Calculated properties

compound  symmetry  method  result
monoclinic Ga3V4Ta2N3  #15  DFT-r2SCAN  magnitude of the V spin magnetic moment with spin-orbit coupling 0.84 μ_B
cubic Co2HfMg  #225  DFT-r2SCAN  magnitude of the Co spin magnetic moment with spin-orbit coupling 1.20 μ_B